DFT results

crystal & space group & theory & result \\
\hline
Pd$_{2}$Zn & Pnma & r2SCAN meta-GGA & r.m.s. amplitude of vibration of palladium parallel to the a axis at 298 K 0.081 angstrom; u$_{rms}$(Pd) along b at 298 K 0.080 angstrom; root-mean-square displacement of palladium along the c axis at 298 K 0.080 angstrom; r.m.s. amplitude of vibration of zinc parallel to the a axis at 298 K 0.097 angstrom; u$_{rms}$(Zn) along b at 298 K 0.082 angstrom; root-mean-square displacement of zinc along the c axis at 298 K 0.084 angstrom \\
BaBiSbO6 & P-31c & r2SCAN meta-GGA & root-mean-square displacement of oxygen along the c axis at 298 K 0.106 angstrom; root-mean-square displacement of oxygen perpendicular to the c axis at 298 K 0.100 angstrom \\